[r²SCAN] orthorhombic Ag2CuTaS4 (Pmn21): isochoric heat capacity (50 K) = 76.0 J/(mol K), isochoric heat capacity (100 K) = 123.2 J/(mol K), isochoric heat capacity (200 K) = 168.0 J/(mol K), isochoric heat capacity (298 K) = 183.2 J/(mol K), isochoric heat capacity (600 K) = 195.2 J/(mol K), isochoric heat capacity (1000 K) = 197.6 J/(mol K)